First-principles data

TiTaMn4 [F-43m]; SevenNet-0 (machine-learned potential); cell volume: 312.0 Å³; number of atoms in the cell: 24; volume per atom: 13.00 Å³
Mg₁₅BePbSi₁₅As₂₄P₈ [P1]; r2SCANh; cell volume: 1449 Å³; number of formula units Z: 1
Zr3Se4Te2 [P3m1]; HSE06+D3(BJ); cell volume (9 atoms): 226.3 Å³; volume per atom: 25.14 Å³
Li₂VF₆ [P1̄]; r2SCAN+rVV10; cell volume: 362.5 Å³; number of atoms in the cell: 36